{"compound": "Y₂VO₄(AsO₄)", "space_group": "I4̄m2", "method": "r2SCAN meta-GGA", "unit cell volume [Å³]": 317.3, "number of atoms in the cell": 24, "volume per atom [Å³]": 13.22}
{"compound": "NbCr₂P₂", "space_group": "P3̄", "method": "r2SCAN meta-GGA", "volume of the unit cell [Å³]": 249.1, "number of formula units Z": 3}
{"compound": "Cu2InGaO4", "space_group": "Imm2", "method": "DFT (PBEsol)", "unit cell volume [Å³]": 390.6, "number of formula units Z": 4}
{"compound": "CsGaSn₂₄Ge₄Sb₄", "space_group": "F4̄3m", "method": "HSE06 hybrid DFT", "unit cell volume (136 atoms) [Å³]": 5024}
{"compound": "AgCdInSe₃", "space_group": "C222₁", "method": "r2SCAN+rVV10", "unit-cell volume (Z = 4) [Å³]": 669.4}
{"compound": "vanadium monoboride", "space_group": "Fm3̄m", "method": "DFT-LDA", "unit cell volume [Å³]": 74.53, "number of formula units Z": 4}
{"compound": "CdAl3N", "space_group": "Pm-3m", "method": "TM", "cell volume [Å³]": 70.31, "number of formula units Z": 1}
{"compound": "potassium hexafluoroarsenate", "space_group": "R3̄", "method": "r2SCAN meta-GGA", "unit cell volume (hexagonal axes, Z = 3) [Å³]": 331.8}
{"compound": "LiBC₄P₄", "space_group": "P4̄3m", "method": "DFT (PBEsol)", "volume of the unit cell (10 atoms) [Å³]": 277.7}
{"compound": "rock-salt silver bromide", "space_group": "Fm3̄m", "method": "DFT (PBEsol)", "volume of the unit cell [Å³]": 183.5, "number of atoms in the cell": 8}
{"compound": "Rb₂NaNF₆", "space_group": "Fm3̄m", "method": "SevenNet-0 (machine-learned potential)", "unit cell volume [Å³]": 588.7, "number of atoms in the cell": 40}
{"compound": "Sn₃Bi₆Te₁₁Se", "space_group": "Cm", "method": "r2SCAN+rVV10", "unit-cell volume (Z = 2) [Å³]": 1418, "volume per atom [Å³]": 33.75}